Computed values

Calculations on ZrW$_{4}$O$_{12}$ (P2$_{1}$/c, No. 14) with r2SCAN+rVV10 yield a net magnetic moment of 0.00 μB per formula unit. With PBE, we obtain for Ta5W2B12 (Immm) a net magnetic moment of 0.00 μB per formula unit. With LDA, we obtain for VRuCuAu (Pmmm, No. 47) (remark: another spin order may be lower) a net magnetic moment of 0.85 μB per formula unit. Calculations on TiCoAl$_{2}$ (P4/mmm, No. 123) with r2SCAN (remark: other calculations of this phase find no net moment) yield a net magnetic moment of 1.71 μB per formula unit. With r2SCAN, we obtain for LaCo$_{2}$Si$_{3}$ (Cmcm, No. 63) a net magnetic moment of 0.00 μB per formula unit. With r2SCAN, we obtain for Ta5C3N3 (Cmcm) a net magnetic moment of 0.00 μB per formula unit. Calculations on Sc$_{2}$ZrC$_{2}$Bi$_{2}$ (R$\bar{3}$m, No. 166) with r2SCAN+D4 yield a net magnetic moment of 0.00 μB per formula unit. With r2SCAN+rVV10, we obtain for elpasolite Cs$_{2}$NaGdBr$_{6}$ (remark: the magnetic order is undecided) a net magnetic moment of 7.0 μB per formula unit. With HSE06, we obtain for Co$_{3}$Al$_{2}$Se$_{6}$ (R3, No. 146) (remark: another spin order may be lower) a net magnetic moment of 9.00 μB per formula unit. Calculations on CrFe2Pd8 (C2/m) with r2SCAN+rVV10 (remark: not the ground state) yield a net magnetic moment of 12.29 μB per formula unit. Calculations on Zr3Co6Al2In (Immm) with LDA (remark: another spin order may be lower) yield a net magnetic moment of 2.48 μB per formula unit. Calculations on orthorhombic CrB with optB88-vdW yield a net magnetic moment of 0.00 μB per formula unit. With r2SCAN, we obtain for MgAu$_{2}$O$_{4}$ (I4$_{1}$/a, No. 88) a net magnetic moment of 0.00 μB per formula unit. Calculations on Ba2CaSnTe4 (R-3m) with r2SCAN yield a net magnetic moment of 0.00 μB per formula unit. With HSE06, we obtain for CdCo$_{3}$V$_{4}$O$_{12}$ (Im$\bar{3}$, No. 204) (remark: doubtful: the run may have ended in a false, metastable or unconverged electronic or spin state; another spin order may be lower) a net magnetic moment of 7.0 μB per formula unit. With PBEsol, we obtain for InPO$_{4}$ (I4$_{1}$/amd, No. 141) a net magnetic moment of 0.00 μB per formula unit. With r2SCAN, we obtain for YbCuAs (P6$_{3}$/mmc, No. 194) a net magnetic moment of 0.00 μB per formula unit. With r2SCAN+rVV10, we obtain for PdTiS$_{2}$ (P3m1, No. 156) a net magnetic moment of 0.00 μB per formula unit. With r2SCAN, we obtain for LiHgO (I4/mmm, No. 139) a net magnetic moment of 0.00 μB per formula unit. Calculations on FeNi2 (C2/m) with r2SCAN yield a net magnetic moment of 4.34 μB per formula unit. With r2SCAN, we obtain for InZr2SiN5 (P21/m) a net magnetic moment of 0.00 μB per formula unit. With BEEF-vdW, we obtain for FePd$_{2}$Ni$_{6}$ (C2/m, No. 12) a net magnetic moment of 7.34 μB per formula unit. With r2SCAN, we obtain for ZnGaSnSb$_{3}$ (Imm2, No. 44) a net magnetic moment of 0.00 μB per formula unit. Calculations on HgTi$_{2}$I$_{6}$ (C2/m, No. 12) with r2SCAN+U+rVV10 yield a net magnetic moment of 2.00 μB per formula unit. With r2SCAN, we obtain for InP$_{2}$O$_{2}$N$_{3}$ (P2$_{1}$/c, No. 14) a net magnetic moment of 0.00 μB per formula unit. With r2SCAN, we obtain for CsIO$_{3}$ (I4cm, No. 108) a net magnetic moment of 0.00 μB per formula unit. With PBE, we obtain for CaMn$_{2}$Ge$_{2}$ (I4/mmm, No. 139) a net magnetic moment of 0.00 μB per formula unit. Calculations on NaMnO2 (Pnma) with r2SCAN+U+rVV10 yield a net magnetic moment of 0.00 μB per formula unit. Calculations on ZnSe$_{2}$ (P$\bar{4}$2$_{1}$m, No. 113) with r2SCAN yield a net magnetic moment of 0.00 μB per formula unit. With PBE, we obtain for CrAu$_{2}$ (P6/mmm, No. 191) a net magnetic moment of 0.00 μB per formula unit. Calculations on MnTa$_{2}$Se$_{4}$ (C2/m, No. 12) with r2SCAN (remark: other calculations of this phase find no net moment) yield a net magnetic moment of 4.72 μB per formula unit. Calculations on MoReTe$_{4}$ (P$\bar{6}$m2, No. 187) with PBE (remark: another spin order may be lower) yield a net magnetic moment of 0.69 μB per formula unit.